First-principles data

Compound, Space group, Theory, Volume of the unit cell [Å³], Number of atoms in the cell
AlPO4, Cmcm, GGA-PBEsol, 233.0, 24